{"formula": "Au4InP10", "sg": "R3m, rhombohedral", "xc": "r²SCAN", "shortest P–P distance [angstrom]": 2.18, "minimum Au–P interatomic distance [angstrom]": 2.38, "minimum In–P interatomic distance [angstrom]": 2.65}
{"formula": "beta-hafnium oxide phosphate", "case": "CB electrons", "xc": "HSE06+SOC", "Seebeck coefficient at 300 K and a carrier concentration of 1e+18 cm⁻³ [uV/K]": -685, "Seebeck coefficient at 300 K and a carrier concentration of 1e+19 cm⁻³ [uV/K]": -487, "Seebeck coefficient at 300 K and a carrier concentration of 1e+20 cm⁻³ [uV/K]": -289, "Seebeck coefficient at 300 K and a carrier concentration of 1e+21 cm⁻³ [uV/K]": -99}